Simulation summary

| compound | method | remark | result |
|---|---|---|---|
| Ba(110) on C(111) (diamond structure) | r2SCAN+rVV10 | this method failed its lab check | work of separation 1.47 J/m²; work of adhesion (at most twice the metal's surface energy) 0.80 J/m²; contact angle 0 degrees |
| V-terminated V2AlC(0001) with a Cd(0001) overlayer | r2SCAN+rVV10 | - | work of separation 2.58 J/m²; work of adhesion (at most twice the metal's surface energy) 0.919 J/m²; contact angle 0 degrees; spacing 2.45 Å |
| Pm-3m NiAl(110) grown on Pnnm CuSe2(001), lattice match 3 | r2SCAN+rVV10 | - | work of separation 1.84 J/m²; shortest distance across 2.33 Å; contact potential -0.335 eV |
| R-3m PdCoO2(01-15) on R-3m Bi2Se3(0001) | r2SCAN+rVV10 | this method failed a lab check: work of separation | work of separation 1.33 J/m² |
| Pmn2_1 Cu2CdSiSe4(010) grown on Fm-3m CaF2(111) | r2SCAN+rVV10 | - | work of separation 0.31 J/m²; shortest distance across 2.34 Å; interface dipole 0.52 eV |
| P6_3/mcm Ti5Si3(0001) grown on Fm-3m Cs2SnCl6(111) | r2SCAN+rVV10 | this method failed a lab check: work of separation | work of separation 1.92 J/m² |
| ZnF2(100) with a Cd(0001) overlayer | r2SCAN+rVV10 | this method failed a lab check: a work of adhesion's change between two substrates | work of separation 0.350 J/m²; work of adhesion (at most twice the metal's surface energy) 0.347 J/m²; contact angle 104 degrees |
| I41/amd Sn(110) on Fm-3m PtSn2(111) | r2SCAN+rVV10 | - | work of separation 1.07 J/m²; shortest distance across 2.82 Å; contact potential 0.115 eV |
| C54-structured TiSi2(001) with a Ga(010) overlayer | r2SCAN+rVV10 | - | work of separation 2.14 J/m²; work of adhesion (at most twice the metal's surface energy) 2.14 J/m²; spacing 1.96 Å |
| Pm-3m KNiF3(110) on Pm-3m SrTiO3(110), fit 2 | r2SCAN+rVV10 | - | work of separation 2.38 J/m²; shortest distance across 1.95 Å; interface dipole 0.153 eV |
| YOF(0001) with a Zr(0001) overlayer | r2SCAN+rVV10 | this method failed a lab check: a work of adhesion's change between two substrates | work of separation 0.800 J/m²; work of adhesion (at most twice the metal's surface energy) 0.804 J/m²; contact angle 126 degrees |
| P-3m1 ZrTe2(0001) grown on Fm-3m MgO(100) | r2SCAN+rVV10 | this method failed a lab check: work of separation | work of separation 0.327 J/m² |